DFT results

compound & symmetry & case & method & result \\
\hline
NbWSn2S8 & Cm & two-dimensional (2D) nanosheet, 2 monolayers & PBE+D3(BJ) & cleaving energy 0.44 J/m2 \\
PdCuSn2 & P-3m1 & - & PW91 & mean density of states in a window of roughly ±0.2 eV centred on EF 0.335 states/eV per atom; ⟨vF⟩ 10.12 10⁵ m/s \\